Calculated properties

When V4In2CO (P-3m1, #164) is calculated with HSE06, the unit cell volume (Z = 1) is 107.1 Å³.
When Zr2Nb3N5 (R-3m) is calculated with PET-OMAD-S (machine-learned potential), the unit cell volume (hexagonal axes, Z = 3) is 329.2 Å³.
We ran PBEsol on PbSi5 (C2/m, #12) and found that its unit cell volume (24 atoms) is 544.9 Å³ and its volume per atom is 22.71 Å³.
When Mg15NbSi16O48 (Cm) is calculated with r2SCAN, the unit cell volume is 1363 Å³, the number of atoms in the cell is 160 and the volume per atom is 8.520 Å³.
We ran GFN1-xTB (tight binding) on In3Ga4AlP8 (Pm) and found that its unit cell volume (16 atoms) is 375.6 Å³ and its volume per atom is 23.47 Å³.
We ran PET-MAD-S 1.6 (machine-learned potential) on Rb2NbSeCl5 (I4mm, #107) and found that its unit cell volume (Z = 2) is 524.4 Å³.
We ran PBEsol on KGeO3 (P4mm, #99) and found that its unit cell volume (Z = 1) is 70.01 Å³ and its volume per atom is 14.00 Å³.
We ran PBE on RbGd2F7 (P4/mbm) and found that its unit cell volume is 354.2 Å³ and its number of formula units Z is 2.